[r2SCAN] rock-salt TaC (Fm-3m): cell volume (8 atoms) = 89.20 Å³
[PBEsol] Ta2NbCN2 (No. 156): unit cell volume = 65.07 Å³, number of formula units Z = 1, volume per atom = 10.84 Å³
[SevenNet-0 (machine-learned potential)] AlGa3O6 (Cm): cell volume = 211.2 Å³, number of formula units Z = 2, volume per atom = 10.56 Å³
[r²SCAN+rVV10] KMgBi (No. 129): unit cell volume (6 atoms) = 197.9 Å³